We ran HSE06 with r²SCAN's spin-orbit shift on Mo0.25W0.75Te2 on HfSe2 (remark: unreliable, as it has next to no gap) and found that its calculated band gap E_g of HfSe2 is 1.132 eV and its calculated band gap E_g of Mo0.25W0.75Te2 is 1.223 eV.
When HfSSe on ZrSSe is calculated with HSE06 with r²SCAN's spin-orbit shift, the calculated band gap E_g of ZrSSe is 1.376 eV and the calculated band gap E_g of HfSSe is 1.411 eV.